Simulation summary

With r²SCAN+rVV10, we obtain for Rb2Mg3Cl8 in C2/m an average Bader volume per Rb atom of 27.7 Å3, an average Bader volume per Mg atom of 5.5 Å3 and an average Bader volume per Cl atom of 32.8 Å3.

Calculations on Mg2Ag2Ga in C2/m with r2SCAN meta-GGA yield an average Bader volume per Mg atom of 6.9 Å3, an average Bader volume per Ag atom of 26.5 Å3 and an average Bader volume per Ga atom of 24.0 Å3.

With r2SCAN meta-GGA, we obtain for Ba<sub>3</sub>Ag<sub>2</sub>Ge<sub>3</sub> in Cmcm an average Bader volume per Ba atom of 29.2 Å3, an average Bader volume per Ag atom of 27.0 Å3 and an average Bader volume per Ge atom of 32.3 Å3.

With r²SCAN+U, we obtain for CoRhAsO<sub>6</sub> in P-31c an average Bader volume per Co atom of 9.0 Å3, an average Bader volume per Rh atom of 10.4 Å3, an average Bader volume per As atom of 5.9 Å3 and an average Bader volume per O atom of 11.1 Å3.

Calculations on Li<sub>2</sub>Ca<sub>3</sub>N<sub>6</sub> in Pmma with r2SCAN meta-GGA yield an average Bader volume per Li atom of 3.0 Å3, an average Bader volume per Ca atom of 13.4 Å3 and an average Bader volume per N atom of 13.3 Å3.

Calculations on Bi<sub>2</sub>CuIrO<sub>8</sub> in Cmmm with r²SCAN+U yield an average Bader volume per Bi atom of 13.9 Å3, an average Bader volume per Cu atom of 9.6 Å3, an average Bader volume per Ir atom of 11.7 Å3 and an average Bader volume per O atom of 12.4 Å3.

With r2SCAN meta-GGA, we obtain for La<sub>2</sub>CoSi in P2<sub>1</sub>/m an average Bader volume per La atom of 26.6 Å3, an average Bader volume per Co atom of 22.0 Å3 and an average Bader volume per Si atom of 26.0 Å3.

With r²SCAN+rVV10, we obtain for C<sub>10</sub>H<sub>12</sub>ClCuNO<sub>4</sub> in P-1 an average Bader volume per N atom of 13.4 Å3, an average Bader volume per H atom of 6.1 Å3, an average Bader volume per Cu atom of 9.3 Å3, an average Bader volume per C atom of 9.0 Å3, an average Bader volume per O atom of 15.2 Å3 and an average Bader volume per Cl atom of 29.6 Å3.

Calculations on YSc<sub>2</sub>Fe<sub>9</sub> in R-3m with r2SCAN meta-GGA yield an average Bader volume per Y atom of 14.5 Å3, an average Bader volume per Sc atom of 11.3 Å3 and an average Bader volume per Fe atom of 15.5 Å3.

With r2SCAN meta-GGA, we obtain for Na2HgF4 in I41/amd an average Bader volume per Na atom of 7.8 Å3, an average Bader volume per Hg atom of 17.8 Å3 and an average Bader volume per F atom of 15.1 Å3.

Calculations on Mg<sub>3</sub>PN in P4/mbm with r2SCAN meta-GGA yield an average Bader volume per Mg atom of 5.5 Å3, an average Bader volume per P atom of 35.9 Å3 and an average Bader volume per N atom of 19.4 Å3.

With r2SCAN meta-GGA, we obtain for HfRh<sub>5</sub>As in P4/mmm an average Bader volume per Hf atom of 11.7 Å3, an average Bader volume per Rh atom of 16.3 Å3 and an average Bader volume per As atom of 13.3 Å3.

Calculations on SrIr<sub>3</sub>Cu<sub>2</sub> in P6/mmm with r2SCAN meta-GGA yield an average Bader volume per Sr atom of 16.3 Å3, an average Bader volume per Ir atom of 20.1 Å3 and an average Bader volume per Cu atom of 12.0 Å3.

Calculations on GdFe<sub>2</sub>B<sub>2</sub> in I4/mmm with r2SCAN meta-GGA yield an average Bader volume per Gd atom of 15.9 Å3, an average Bader volume per Fe atom of 10.9 Å3 and an average Bader volume per B atom of 11.9 Å3.

With r2SCAN meta-GGA, we obtain for Hf<sub>2</sub>TiFe in Imm2 an average Bader volume per Hf atom of 18.4 Å3, an average Bader volume per Ti atom of 13.5 Å3 and an average Bader volume per Fe atom of 20.5 Å3.

With r2SCAN meta-GGA, we obtain for MoCrMn in Imma an average Bader volume per Mo atom of 15.8 Å3, an average Bader volume per Cr atom of 11.3 Å3 and an average Bader volume per Mn atom of 11.9 Å3.